crystal  symmetry  theory  result
NbMn2  P63/mmc  r²SCAN  unit cell volume 176.8 Å³; number of atoms in the cell 12
Y2Si2CN6  Immm  PBEsol  unit-cell volume (22 atoms) 349.8 Å³